Simulation summary

Mn2Cr4TeSe7 [R3m]
functional: DFT (r2SCAN)
unit cell volume (hexagonal axes): 935.3 Å³
number of formula units Z: 3